Simulation summary

MgFeRhS4 (space group Imma)
functional: r2SCAN meta-GGA
volume of the unit cell: 510.7 Å³
number of formula units Z: 4

La5SiTe4 (space group I4/m)
functional: MACE-MPA-0 (machine-learned potential)
cell volume (Z = 2): 668.4 Å³

Zr4CN (space group Cmmm)
functional: r2SCAN meta-GGA
volume of the unit cell (12 atoms): 199.9 Å³
volume per atom: 16.66 Å³

Sr2AgCd (space group Fm-3m)
functional: r2SCAN meta-GGA
volume of the conventional unit cell: 501.3 Å³
number of formula units Z: 4
volume per atom: 31.33 Å³